Simulation summary

We ran PBEsol+DMFT on NiCuSn4 (space group P4/mmm, no. 123) and found that its electronic heat capacity coefficient γ is 4.740 mJ/(mol K²).

We ran PBEsol+DMFT on Nb10FeCo (space group I4/mmm) and found that its electronic heat capacity coefficient γ is 35.81 mJ/(mol K²).

We ran PBEsol+DMFT on HfNbSeSTe2 (space group P1, no. 1) and found that its electronic heat capacity coefficient γ is 8.532 mJ/(mol K²).

When BaCrS3 (space group P6_3/mmc, no. 194) is calculated with PBEsol+DMFT, the electronic heat capacity coefficient γ is 19.080 mJ/(mol K²).

When FeAl6Ge2 (space group P-62m, no. 189) is calculated with PBEsol+DMFT, the electronic heat capacity coefficient γ is 6.840 mJ/(mol K²).

We ran PBEsol+DMFT on a (111) slab of titanium trialuminide (TiAl3) (t ≈ 11 Å, outermost Al atoms replaced with Co) and found that its electronic heat capacity coefficient γ is 9.408 mJ/(mol K²).

When Zr4TiNb3Ge4 (space group I-42m, no. 121) is calculated with PBEsol+DMFT, the electronic heat capacity coefficient γ is 22.34 mJ/(mol K²).

We ran PBEsol+DMFT on NbCoP (space group P-62m) and found that its electronic heat capacity coefficient γ is 5.943 mJ/(mol K²).

When NiZnSi (space group Pmmm, no. 47) is calculated with PBEsol+DMFT, the electronic heat capacity coefficient γ is 2.934 mJ/(mol K²).

When ZrTaNb2N4 (space group P4mm, no. 99) is calculated with PBEsol+DMFT (remark: doubtful: differences from other cells or methods may come from unequal k-meshes, smearings or other settings), the electronic heat capacity coefficient γ is 8.136 mJ/(mol K²).

We ran PBEsol+DMFT on Zr2TiC2(010) (space group C2/m, no. 12) (9.3-Å-thick slab) and found that its electronic heat capacity coefficient γ is 6.040 mJ/(mol K²).

When BaMnRuP2 (space group I-4m2, no. 119) is calculated with PBEsol+DMFT, the electronic heat capacity coefficient γ is 24.105 mJ/(mol K²).

When MnOsSi4 (space group P4/mmm, no. 123) is calculated with PBEsol+DMFT, the electronic heat capacity coefficient γ is 6.648 mJ/(mol K²).

When nickel monophosphide (NiP) (space group Cmcm, no. 63) (using the MoP cell parameters) is calculated with PBEsol+DMFT, the electronic heat capacity coefficient γ is 2.736 mJ/(mol K²).

We ran PBEsol+DMFT on Zr4TiV3As4 (space group C2/m, no. 12) and found that its electronic heat capacity coefficient γ is 13.91 mJ/(mol K²).

We ran PBEsol+DMFT on Co3Cu5 (space group P4/mmm, no. 123) and found that its electronic heat capacity coefficient γ is 91.60 mJ/(mol K²).

We ran PBEsol+DMFT on Hf2VC2N (space group Imm2, no. 44) and found that its electronic heat capacity coefficient γ is 7.608 mJ/(mol K²).

We ran PBEsol+DMFT on NbSn2S2Se4 (space group P3m1, no. 156) (-1.2% (0001) biaxial strain) and found that its electronic heat capacity coefficient γ is 12.492 mJ/(mol K²).

When Hf2FeCu(110) (space group Fm-3m, no. 225) (4.5-Å-thick slab) is calculated with PBEsol+DMFT, the electronic heat capacity coefficient γ is 9.752 mJ/(mol K²).

We ran PBEsol+DMFT on TaCo4Al3 (space group I4/mmm) and found that its electronic heat capacity coefficient γ is 37.512 mJ/(mol K²).

When ordered Ta1.5Nb1.5In (space group I4mm, no. 107) is calculated with PBEsol+DMFT, the electronic heat capacity coefficient γ is 5.780 mJ/(mol K²).

When the (11-20) surface of PtNi2Cu3 (space group P-6m2) (3.9 Å film) is calculated with PBEsol+DMFT, the electronic heat capacity coefficient γ is 33.942 mJ/(mol K²).

We ran PBEsol+DMFT on NiAl2 (space group Fm-3m, no. 225) and found that its electronic heat capacity coefficient γ is 3.069 mJ/(mol K²).

When PtVMoS6 (space group Cm, no. 8) (using the PtVMoSe6 cell parameters) is calculated with PBEsol+DMFT, the electronic heat capacity coefficient γ is 10.296 mJ/(mol K²).